Simulation summary

GeSi3 in Cmcm
functional: DFT (PBEsol)
volume: 20.6 Å³/atom

Al1 As1 Be2 Ga1 Sb1 Te2 in #160
functional: r2SCAN+rVV10
volume: 24.1 Å³/atom

B2 C2 Co4 Dy1 La1 in #38, superlattice, 1/1 stacking
functional: SevenNet-l3i5 (machine-learned potential)
remark: not the ground state
volume: 12.3 Å³/atom

C₁₄H₁₂N₂O₄SZn in #2
functional: r2SCAN+rVV10
volume: 9.4 Å³/atom